Computed values

Q: What does r²SCAN+rVV10 give for F₃FeNiO in Pmn2₁?
A: The density is 4.80 g/cm³, the energy above competing phases is 0 meV/atom and the cohesive energy is 4.77 eV/atom.

Q: What does r²SCAN+rVV10 give for NaSiBO4 in P63?
A: The density is 2.96 g/cm³, the energy above competing phases is 10 meV/atom and the cohesive energy is 6.13 eV/atom.

Q: What does r²SCAN+rVV10 give for Br₆CaCs₂Sr in P2₁/c?
A: The density is 3.82 g/cm³, the energy above competing phases is 11 meV/atom and the cohesive energy is 3.73 eV/atom.

Q: What does r2SCAN give for MnO₄Pt in I4₁md?
A: The density is 8.66 g/cm³ and the cohesive energy is 4.68 eV/atom.

Q: What does PBE give for NbPt in Cmcm?
A: The density is 14.16 g/cm³, the energy above competing phases is 95 meV/atom, the cohesive energy is 6.82 eV/atom and the states at Fermi level is 1.08 per eV per atom.

Task: estimate the r²SCAN+rVV10 result for AuCu3-type LaPd₃.
Answer: density 10.43 g/cm³, energy above competing phases -70 meV/atom, cohesive energy 5.21 eV/atom and states at Fermi level 0.23 per eV per atom

Q: What does r2SCAN give for polar orthorhombic O₂Zr?
A: The density is 5.99 g/cm³, the energy above competing phases is 17 meV/atom and the cohesive energy is 7.52 eV/atom.
Measurements on O2Zr (phase not stated) find a density of 6.1 g/cm³ (ceramic, approximate value) and a cohesive energy of 7.7 eV per atom (heat of atomization, solid oxide).

Task: estimate the r2SCAN result for PbMn4Fe3O12 in Im-3.
Answer: density 6.52 g/cm³, energy above competing phases 115 meV/atom, cohesive energy 4.93 eV/atom and states at Fermi level 0.29 per eV per atom